{"formula": "La₃Al₂TiO₉", "sg": "C2/m", "xc": "r²SCAN+U", "Neel temperature [K]": 8.0, "mean field temperature [K]": 12, "Curie Weiss temperature [K]": -12, "magnon bandwidth [meV]": 6.4, "fastest magnon speed [km/s]": 4.0, "slowest magnon speed [km/s]": 2.0}